Simulation summary

Q: What does a learned potential, quasi-harmonic to first order, at constant pressure, without any electrons' part, on a structure that the potential relaxed and DFT didn't give for GdSc15O24 (R-3, #148)?
A: The heat capacity at constant pressure at 300 K by a learned potential is 756 J/(mol K).

Q: What does DFT (r2SCAN) give for Hf2TiN3 (I4/mmm, #139)?
A: The energy above the convex hull is 31 meV per atom, the E_coh per atom is 7.19 eV/atom, the DOS at EF is 0.34 per eV per atom, the unenhanced Sommerfeld coefficient γ is 4.86 mJ/(mol K²), the D_calc is 11.21 g/cm³ and the DFT+SOC formation energy is -1.892 eV/atom.

Task: estimate the PBEsol+DMFT result for Zr2OsCo (R-3m, #166) (-1.5% biaxial strain in the (110) plane) (remark: not the ground state).
Answer: Sommerfeld coefficient γ 17.288 mJ/(mol K²)

Q: What does DFT (r2SCAN) give for Ca4Pd4Si3 (C2/c, #15)?
A: The energy above the convex hull is 0.0 meV per atom, the E_coh per atom is 4.37 eV/atom, the DOS at EF is 0.35 per eV per atom, the unenhanced Sommerfeld coefficient γ is 9.0 mJ/(mol K²) and the D_calc is 5.09 g/cm³.